crystal  symmetry  method  undoped conductivity σ along lattice vector a divided by scattering time τ at 600 K [×10¹⁸ per Ω m s]  undoped conductivity σ along lattice vector a divided by scattering time τ at 900 K [×10¹⁸ per Ω m s]  intrinsic σ/τ along b at 600 K [×10¹⁸ per Ω m s]  intrinsic σ/τ along b at 900 K [×10¹⁸ per Ω m s]  intrinsic σ/τ along c at 600 K [×10¹⁸ per Ω m s]  intrinsic σ/τ along c at 900 K [×10¹⁸ per Ω m s]
thorium(IV) selenide  Pnma, no. 62  HSE06 + SOC  0.00014  0.0085  0.00014  0.0078  0.00018  0.0096